hexagonal GeSi (P-6m2, no. 187) was studied in DFT (PBEsol), where its volume per atom equals 21.2 Å3/atom.
trigonal C2MoNZr2 (P-3m1, no. 164) was studied in OFR2, where its volume per atom equals 11.7 Å3/atom.
hexagonal BaMg3 (P6_3/mmc, no. 194) was studied in mBEEF, where its volume per atom equals 34.0 Å3/atom.
YNi2B2C (I4/mmm) was studied in rev-vdW-DF2, where its volume per atom equals 10.8 Å3/atom.